Simulation summary

Q: What does r2SCAN meta-GGA give for Ba2ZnN2 (space group I4/mmm, tetragonal)?
A: The Fröhlich polaron constant α of conduction electrons is 2.37, the stabilisation energy of the electron polaron is 90 meV, the electron effective mass including polaronic renormalisation is 1.2 m0 and the mean longitudinal optical phonon energy is 37 meV.

Q: What does r2SCAN+U give for La2MgVO6 (space group P2_1/c, monoclinic)?
A: The B/G is 1.85, the P-wave velocity VP is 6.58 km s⁻¹, the transverse acoustic velocity is 3.69 km s⁻¹, the average sound velocity is 4.11 km s⁻¹, the T_Debye is 534 K and the κ_min is 1.5 W m-1 K-1.

Task: estimate the r2SCAN meta-GGA result for Sc2MgRh3 (space group P-3m1, trigonal).
Answer: bare plasma frequency ωpl 4.58 eV, root-mean-square Fermi velocity 6.65 ×10⁵ m/s, λ × ρ0 16.4 ×10⁻¹⁶ Ω m², ωp,min 4.26 eV, largest principal value of ωp 4.73 eV and figure of merit ρλ along the optimal transport axis 15.4 ×10⁻¹⁶ Ω m²

Task: estimate the r2SCAN meta-GGA result for SiGe(001) with a VNi3 overlayer.
Answer: interface energy 0.43 J/m2

Task: estimate the r2SCAN meta-GGA result for WO3 (space group Pm, monoclinic).
Answer: average volume of tungsten atoms by Bader partitioning 9.2 Å³ and average volume of oxygen atoms by Bader partitioning 15.3 Å³

Task: estimate the HSE06 + spin-orbit coupling result for 2H-MoSe2.
Answer: intrinsic carrier concentration at 900 K 3.4e+16 cm^-3

Task: estimate the r2SCAN meta-GGA result for Nb2Co2AlSb (space group I-42d, tetragonal).
Answer: no 4.708 and n (E ∥ c) 4.715

Task: estimate the r2SCAN+U+rVV10 result for CoW2Cl10 (space group Cc, monoclinic).
Answer: elastic shear modulus 9.6 GPa, Young's modulus E 24.4 GPa, Poisson's coefficient ν 0.27, mass density 4.09 g/cc, bulk modulus 16.3 GPa and universal elastic anisotropy index 1.5